Computed values

monoclinic TiAl₄O₈ [C2/m, monoclinic], titanium-on-aluminum antisite, Wyckoff position 4i (0.24, 0, 0.63)
functional: r²SCAN with HSE06 band edges
remark: further charges may be stable; Its formation energy is below zero at every Fermi level, so either the crystal takes up this defect in bulk, or a competing phase that would limit it isn't listed
spectral width of the emission at T = 300 K (h⁺ capture, initial q = 0): 0.68 eV